First-principles data

Formula  Space group  Functional  Result
In5N4P  R3m, #160  DFT (PBEsol)  unit cell volume (hexagonal axes, Z = 3) 515.1 Å³
In2AlGaN3As  Amm2  DFT-LDA  unit cell volume 248.3 Å³; number of atoms in the cell 16; volume per atom 15.52 Å³